| Formula | Functional | Result |
|---|---|---|
| β-Ga₁.₅Al₀.₅O₃/β-Al₁.₂₅In₀.₂₅Ga₀.₅O₃ heterojunction, (010) orientation, at the in-plane lattice constant of β-Ga₂O₃ | a dielectric-dependent hybrid + SOC | conduction band offset E_c(β-Al1.25In0.25Ga0.5O3) − E_c(β-Ga1.5Al0.5O3) 0.278 eV; calculated band gap of β-Ga1.5Al0.5O3 5.440 eV; calculated band gap of β-Al₁.₂₅In₀.₂₅Ga₀.₅O₃ 5.919 eV |
| AlP₀.₃₇₅As₀.₆₂₅/In₀.₄₃₇₅Al₀.₁₈₇₅Ga₀.₃₇₅P heterojunction, (001) orientation, at the in-plane lattice constant of GaAs | HSE06 + SOC | conduction band offset E_c(In0.4375Al0.1875Ga0.375P) − E_c(AlP0.375As0.625) 0.321 eV; valence band offset E_v(AlP0.375As0.625) − E_v(In0.4375Al0.1875Ga0.375P) -0.079 eV; calculated band gap of AlP0.375As0.625 1.935 eV; calculated band gap of In₀.₄₃₇₅Al₀.₁₈₇₅Ga₀.₃₇₅P 2.177 eV |